Crystal, Symmetry, Theory, Lattice vibrational free energy at 50 K [meV per atom], Lattice vibrational free energy at 100 K [meV per atom], Lattice vibrational free energy at 200 K [meV per atom], Lattice vibrational free energy at 298 K [meV per atom], Lattice vibrational free energy at 600 K [meV per atom], Lattice vibrational free energy at 1000 K [meV per atom]
MnP4O11, P21/c, r2SCAN+U, 99, 98, 89, 75, 2, -145
HgBeTe2, Pmc21, r2SCAN+rVV10, 31, 24, -2, -38, -192, -453
Cu2SiSe3, Cc, r2SCAN meta-GGA, 32, 27, 7, -24, -161, -403
Bi10Te3, R-3m, r2SCAN+rVV10, 11, 1, -37, -86, -283, -604
Zr9Mo4Co, P63/mmc, r2SCAN meta-GGA, 28, 24, 4, -27, -165, -409
Sr2ZnP2, Cmc21, r2SCAN+rVV10, 31, 26, 7, -23, -159, -399
La2AgS4, P21/c, r2SCAN meta-GGA, 30, 25, 4, -28, -169, -415
HfCrSi, Pnma, r2SCAN meta-GGA, 42, 39, 25, 1, -113, -323
Na3BiMg2O6, C2/m, r2SCAN meta-GGA, 60, 59, 51, 35, -50, -221
NaLuSiO4, Pnma, r2SCAN meta-GGA, 76, 75, 66, 50, -32, -194
BiAlIrO6, P-31c, r2SCAN meta-GGA, 69, 67, 58, 41, -44, -213
SrMg2N2, P-3m1, r2SCAN meta-GGA, 60, 58, 50, 33, -55, -229
SO3, P21/c, r2SCAN+rVV10, 102, 100, 91, 77, 2, -147
CsCl-type TlI, Pm-3m, r2SCAN+rVV10, 3, -13, -62, -123, -356, -726
Li3FeF6, Pna21, r2SCAN+U, 57, 56, 47, 30, -61, -239
Y2Be2SiO7, P-421m, r2SCAN meta-GGA, 90, 90, 84, 73, 6, -133
Eu2(CN2)Cl2, C2/m, r2SCAN meta-GGA, 64, 61, 43, 17, -101, -311
Te4O9, R-3, r2SCAN+rVV10, 67, 65, 55, 37, -52, -225
NiRe2O8, C2/m, r2SCAN+U+rVV10, 74, 72, 59, 39, -57, -237
IrP2, P21/c, r2SCAN meta-GGA, 57, 56, 47, 30, -60, -236
CsNbF6, R-3, r2SCAN meta-GGA, 46, 40, 19, -11, -142, -374
BaMgGe, P4/nmm, r2SCAN meta-GGA, 25, 19, -4, -39, -191, -451
CuZnSnO4, Imma, r2SCAN meta-GGA, 64, 62, 53, 36, -51, -223
ordered CuIn0.5Ga0.5Se2, I-42m, r2SCAN meta-GGA, 26, 21, -2, -36, -184, -440